| formula | space group | theory | absorption cross section per unit volume of a small sphere in water from 400 to 700 nm [μm²/μm³] | absorption cross section per unit volume of a small sphere in water from 700 to 1350 nm [μm²/μm³] |
|---|---|---|---|---|
| Chevrel-phase Mo₃Te₄ | - | r²SCAN | 8.1 | 5.0 |
| Ba₄AsOTe | No. 63 | r²SCAN+rVV10 | 8.6 | 12 |
| Ga₅CoHf | No. 123 | r²SCAN | 11 | 5.6 |
| Zn₃IrSr₂ | No. 69 | r²SCAN | 23 | 8.2 |